C₇H₆BrCl (Pna2₁, #33) | r2SCAN+rVV10 | a-axis hole effective mass: 0.95 mₑ | hole eff. mass (c direction): 1.3 mₑ
CrLaO₆Ti (P-31c, #163) | r2SCAN+U | hole effective mass mh* in the (001) plane: 3.4 mₑ | hole eff. mass (c direction): 5.9 mₑ
BeRb₂Te₂ (Ibam, #72) | r2SCAN+rVV10 | hole eff. mass (c direction): 0.82 mₑ | hole eff. mass (b direction): 2.2 mₑ | a-axis hole effective mass: 3.2 mₑ
CsCuS (Pnma, #62) | r2SCAN+rVV10 | hole eff. mass (b direction): 0.24 mₑ | a-axis hole effective mass: 7.7 mₑ | hole eff. mass (c direction): 10 mₑ